Computed values

GFN1-xTB (tight binding) predicts that orthorhombic InAl3As4 (No. 25) has a cell volume of 180.7 Å³ and a number of atoms in the cell of 8.

r²SCAN-L gives monoclinic AgAl5 (No. 12) a cell volume V of 194.4 Å³, a number of formula units Z of 2 and a volume per atom of 16.20 Å³.